Hf substituting for Zr in ZrAg in R-3m (1 in 16) was studied in PBEsol, where its density of states within about 0.4 eV of the Fermi energy equals 0.912 states/eV per atom.

Mg3Sb2As4 in P-43m was studied in rVV10, where its density of states within about 0.4 eV of the Fermi energy equals 0.274 states/eV per atom.

TaNbCN in R-3m (R-3m order with 12% unlike pairs) was studied in r2SCAN, where its density of states within about 0.4 eV of the Fermi energy equals 0.285 states/eV per atom.

Within PBE, the Ga(Sn) defect (next to 7 La and 2 Sn) in La3Sn4 in P21/m (1 in 16) is found to have a density of states within about 0.4 eV of the Fermi energy of 0.577 states/eV per atom.